Computed values

DFT-LDA run on cubic SrAg₅ in No. 216 finished: conventional cell volume (Z = 4) = 463.2 Å³, volume per atom = 19.30 Å³